Formula & Space group & System & Method & Site-averaged isomer shift δ_IS (rel. to EuF3) [mm/s] \\
\hline
europium nickel boride (EuNi4B) & P6/mmm & 151Eu Mössbauer spectrum & r²SCAN & -2.5 \\